Ti2TcB4 in Imm2 / r2SCAN meta-GGA / calculated bandgap energy: 0.00 eV
SrSc2Se4 in P2/m / r2SCAN+rVV10 / frequency of the lowest Γ-point optical mode: 71 1/cm / ω_max(Γ) with LO–TO splitting: 315 1/cm
C6ILi in P3m1 / r2SCAN+rVV10 / density ρ: 2.95 g/cc / energy relative to competing phases: 50 meV atom⁻¹ / atomisation energy per atom: 6.46 eV/atom
CsF4Lu in Fmmm / r2SCAN meta-GGA / magnetic moment per atom: 0.00 μ_B/atom
F5GaNi2O in I41md / r2SCAN+U / E_form: -2.32 eV/atom
CuFe2Pt in P4/mmm / r2SCAN meta-GGA / signed spin polarisation of the current (majority +, minority −): 47 % / smallest principal plasma frequency: 6.35 eV / largest principal plasma frequency: 6.79 eV / resistivity scaling figure of merit ρ0 × λ: 8.3 10⁻¹⁶ Ω m² / ρ × λ (best axis): 7.5 10⁻¹⁶ Ω m² / worst-axis ρλ product: 10.5 10⁻¹⁶ Ω m²
ScCu2Si2 in I4/mmm / PET-OMAD-S (machine-learned potential) / volume per atom: 14.3 Å³ per atom
FeSi-type SbZr / r2SCAN+rVV10 / width of the energy window where the principal components of Re ε differ in sign: 0.00 eV / chroma √(a*² + b*²): 3 / color coordinate L*: 74 / redness (a*): -1 / b*: 3 / lowest of the three principal plasma energies: 3.84 eV